Simulation summary

formula & symmetry & functional & states at the Fermi level per eV per atom of its element (Ag 4d) & states at the Fermi level per eV per atom of its element (Pt 5d) & states at the Fermi level per eV per atom of its element (O 2p) \\
\hline
silver platinum oxide (Ag2PtO4) & C2/m & r2SCAN meta-GGA & 0.16 & 0.22 & 0.18 \\